DFT results

r²SCAN predicts that MnFe6Ga6 (space group Immm, No. 71) has a magnetic moment of 17.02 μB/formula unit.
rev-vdW-DF2 gives Ge2SeS (space group Pmc2_1, No. 26) a total magnetic moment per formula unit of 0.00 μB.
r²SCAN predicts that Na2Mn2Ga2O7 (space group P-3m1) (remark: another spin order may be lower) has a magnetic moment of 8.00 μB per formula unit.
r²SCAN gives NbMo (space group Pm-3m) a total magnetic moment of 0.00 μB/formula unit.
r²SCAN+rVV10 gives BaCaRh2Si2 (space group P4mm, No. 99) a total magnetic moment per formula unit of 0.34 μB.
r²SCAN+rVV10 gives CaSeO4·2H2O (space group C2/c, No. 15) a net moment of 0.00 μB/formula unit.
HSE06 gives VSnO2 (space group R-3m) (remark: other calculations of this phase find no net moment) a magnetic moment of 1.98 μB/formula unit.
r²SCAN+rVV10 predicts that PtZn (space group F-43m) has a net magnetic moment of 0.00 μB per formula unit.